ScY2BN4 [I-4m2, #119] by PBEsol → cell volume V 193.7 Å³, number of atoms in the cell 16